Computed values

r2SCAN+rVV10 run on tetragonal Fe2RaSe4 (I4/m, No. 87), at T = 600 K finished: frequency at 50% cumulative lattice thermal conductivity for 100 nm grains = 85 cm^-1, frequency at 90% cumulative lattice thermal conductivity for 100 nm grains = 271 cm^-1
r2SCAN+rVV10 run on Bi3InS6 (R3m), at 300 K finished: frequency at 50% cumulative lattice thermal conductivity for 100 nm grains = 37 cm^-1, frequency at 90% cumulative lattice thermal conductivity for 100 nm grains = 163 cm^-1
r2SCAN+U+rVV10 run on hexagonal CoCsCl3 (P63/mmc, No. 194), at T = 300 K finished: frequency at 50% cumulative lattice thermal conductivity for 100 nm grains = 61 cm^-1, frequency at 90% cumulative lattice thermal conductivity for 100 nm grains = 168 cm^-1
r2SCAN+U run on tetragonal CrFeMgO4 (P4122, No. 91), at T = 600 K finished: frequency at 50% cumulative lattice thermal conductivity for 100 nm grains = 113 cm^-1, frequency at 90% cumulative lattice thermal conductivity for 100 nm grains = 260 cm^-1
r2SCAN run on Sr2ZnAsN (P21/m), at 300 K finished: frequency at 50% cumulative lattice thermal conductivity for 100 nm grains = 69 cm^-1, frequency at 90% cumulative lattice thermal conductivity for 100 nm grains = 140 cm^-1
r2SCAN run on monoclinic Ru2Ag3LiO6 (C2/m, No. 12), at T = 600 K finished: frequency at 50% cumulative lattice thermal conductivity for 100 nm grains = 68 cm^-1, frequency at 90% cumulative lattice thermal conductivity for 100 nm grains = 199 cm^-1
r2SCAN run on monoclinic ZnH2Se2O8 (P21/c, No. 14), at T = 300 K finished: frequency at 50% cumulative lattice thermal conductivity for 100 nm grains = 48 cm^-1, frequency at 90% cumulative lattice thermal conductivity for 100 nm grains = 203 cm^-1
r2SCAN+rVV10 run on orthorhombic CuGdBaTe3 (Cmcm, No. 63), at T = 300 K finished: frequency at 50% cumulative lattice thermal conductivity for 100 nm grains = 41 cm^-1, frequency at 90% cumulative lattice thermal conductivity for 100 nm grains = 97 cm^-1
r2SCAN+U run on orthorhombic NiSO4 (Pmn21, No. 31), at T = 600 K finished: frequency at 50% cumulative lattice thermal conductivity for 100 nm grains = 91 cm^-1, frequency at 90% cumulative lattice thermal conductivity for 100 nm grains = 200 cm^-1
r2SCAN+U run on rhombohedral CrAlO3 (R-3, No. 148), at T = 300 K finished: frequency at 50% cumulative lattice thermal conductivity for 100 nm grains = 174 cm^-1, frequency at 90% cumulative lattice thermal conductivity for 100 nm grains = 373 cm^-1
r2SCAN run on orthorhombic AlSnO4B (Pnma, No. 62), at T = 300 K finished: frequency at 50% cumulative lattice thermal conductivity for 100 nm grains = 77 cm^-1, frequency at 90% cumulative lattice thermal conductivity for 100 nm grains = 362 cm^-1
r2SCAN run on triclinic SrNaP3O9 (P-1, No. 2), at T = 300 K finished: frequency at 50% cumulative lattice thermal conductivity for 100 nm grains = 61 cm^-1, frequency at 90% cumulative lattice thermal conductivity for 100 nm grains = 535 cm^-1